Fe2MgB2 (space group No. 139)
functional: MACE-MPA-0 (machine-learned potential)
remark: not the ground state
cell volume V: 100.5 Å³
number of atoms in the cell: 10
volume per atom: 10.05 Å³

ZnFe3Hf4 (space group No. 123)
functional: SevenNet-l3i5 (machine-learned potential)
unit cell volume: 129.3 Å³
number of formula units Z: 1
volume per atom: 16.16 Å³

Cs4ZnSe3 (space group P21/m)
functional: DFT (r2SCAN)
unit cell volume (Z = 2): 682.4 Å³

AgKO (space group No. 139)
functional: MACE-MPA-0 (machine-learned potential)
cell volume V (24 atoms): 564.6 Å³

InNb3C (space group No. 63)
functional: DFT (r2SCAN)
cell volume (20 atoms): 327.1 Å³
volume per atom: 16.36 Å³

C16H22Br6F2As2Sn (space group No. 2)
functional: HSE06+D3(BJ)
cell volume (Z = 1): 661.8 Å³

HgNdCsTe3 (space group No. 63)
functional: r2SCAN+rVV10
cell volume: 910.3 Å³
number of atoms in the cell: 24

Bi5K3O12 (space group No. 6)
functional: DFT (r2SCAN)
unit cell volume (Z = 1): 306.6 Å³